Calculated properties

Crystal  Space group  Case  Theory  Migration barrier (in all three dimensions) [eV]
bixbyite yttrium sesquioxide  Ia-3, No. 206  Fe_i migration, 3+ charge state, unpaired electrons: 5  r2SCAN meta-GGA  1.33